We ran SevenNet-0 (machine-learned potential) on GdNiSi (I4₁md) and found that its incompressibility is 98 GPa.

We ran HSE06 + spin-orbit coupling on holes in spinel HgIn₂S₄ and found that its maximum power factor divided by relaxation time at 300 K is 37 ×10¹⁰ W/(m K² s), its maximum power factor divided by relaxation time at 600 K is 47 ×10¹⁰ W/(m K² s) and its maximum power factor divided by relaxation time at 900 K is 58 ×10¹⁰ W/(m K² s).

When Y3PdZn3Si2 (P-62m) is calculated with r²SCAN, the electron-phonon coupling strength is 0.43, the relative contribution of the three lowest phonon branches to λ is 24 %, the Tc is 0.46 K, the Tc^aniso is 0.69 K, the McMillan Tc is 0.55 K and the Tc^AD is 0.56 K.

We ran r²SCAN+rVV10 on InAl₂P₃ (Imm2) and found that its incompressibility is 85 GPa.

We ran r²SCAN+rVV10 on SeO2 (P212121) and found that its effective mass of electrons is 1.80 m_0.

When Y₆MnSn₂S₁₄ (P3) is calculated with r²SCAN, the number of electrons in occupied 3p states per S atom is 4.8 and the DOS-weighted average of E − E_VBM over occupied S 3p states is -2.73 eV.

We ran optPBE-vdW on In3GaP2Sb2 (Pmm2) and found that its volume per atom is 30.0 A^3/atom.

We ran r²SCAN on Pd3PtIn4 (R3) and found that its optical dielectric constant (real part, 633 nm) is -6.6 and its ε2 at 633 nm is 23.

When TiRuNiAl (F4̄3m) (with the lattice vectors of HfRuNiAl) is calculated with LDA, the near-Fermi-level density of states (DOS, window half-width ≈ 0.2 eV) is 0.780 states/eV per atom, the average electron speed at the Fermi level is 3.194 10⁵ m/s and the highest spin magnetic moment among all atomic sites is 0.000 μ_B.

We ran HSE06 on a complex of calcium replacing zirconium and strontium replacing zirconium (Ca_Zr–Sr_Zr) in monoclinic ZrO₂ (remark: the host may rearrange around Ca_Zr–Sr_Zr(+1); a lower state of Ca_Zr–Sr_Zr(+1) may be missing; the host may rearrange around Ca_Zr–Sr_Zr(0)) and found that its trap level Et − Ev (+/0) is 0.85 eV and its trap depth Ec − Et (+/0) is 4.36 eV.

When MgPdCu₂ (P4/mmm) is calculated with r²SCAN, the plasma frequency ωp is 6.29 eV, the root-mean-square Fermi velocity is 10.2 ×10⁵ m/s, the electrical resistivity times electron MFP is 13.2 ×10⁻¹⁶ Ω m², the minimum unscreened plasma frequency is 4.98 eV, the plasma frequency along the direction where it is highest is 6.85 eV and the resistivity scaling figure of merit ρλ for the best axis is 11.4 ×10⁻¹⁶ Ω m².

We ran r²SCAN on Ta₂Nb₂MoP₅ (P6̄m2) (P6̄m2 ordering, 7% unlike pairs) and found that its near-Fermi-level density of states (DOS, window half-width ≈ 0.4 eV) is 0.288 states/eV per atom and its energy measured from that of the P6̄m2 ordering with an unlike-pair fraction of 13% is -3.002 meV per atom.